DFT results

We ran r2SCAN+rVV10 on TiGeSe [P4/nmm] and found that its net magnetic moment is 0.00 μB/formula unit.
When MnCo2Ge [Fm-3m] is calculated with PBEsol (remark: doubtful), the magnetic moment per formula unit is 5.0 μB.
We ran PBE on MnNb2O6 [Pbcn] (remark: in its own antiferromagnetic order) and found that its net magnetic moment is 0.00 μB/formula unit.
We ran PBEsol on CeOBiS2 [P4/nmm] and found that its magnetic moment per formula unit is 0.70 μB.
When UCuSb [P63/mmc] is calculated with HSE06 (remark: another spin order may be lower), the magnetic moment is 2.98 μB per formula unit.
When Lu3Ag2AuO6 (lutetium silver gold oxide) [C2/m] is calculated with r2SCAN, the magnetic moment is 0.00 μB/formula unit.
We ran r2SCAN on rambergite (manganese sulfide) and found that its magnetic moment per formula unit is 0.00 μB.
We ran r2SCAN on the Sr-Mg-Bi compound SrMg2Bi2 [P-3m1] and found that its net moment is 0.00 μB/formula unit.
We ran r2SCAN on RbNiRhS3 (rubidium nickel rhodium sulfide) [P21/m] and found that its net moment per formula unit is 0.00 μB.
We ran PBE+U on LiFeSbO4 [Imma] and found that its magnetic moment is 0.00 μB/formula unit.
We ran LDA on the Fe-Ga compound Fe5Ga [Cmmm] and found that its net moment per formula unit is 9.81 μB.
We ran r2SCAN on MgGaAsS [R3m] and found that its net moment is 0.00 μB/formula unit.
When P3TeO9 [Cc] is calculated with r2SCAN, the magnetic moment is 1.00 μB/formula unit.
We ran r2SCAN on Ba2ZnO2Cl2 [I4/mmm] and found that its total spin moment per formula unit is 0.00 μB.
When Ca6La14BeSn7O42 [R3] is calculated with r2SCAN, the net magnetic moment is 0.00 μB/formula unit.
When Ba3SrCu2Se4 (barium strontium copper selenide) [P3] is calculated with r2SCAN, the net magnetic moment is 0.00 μB/formula unit.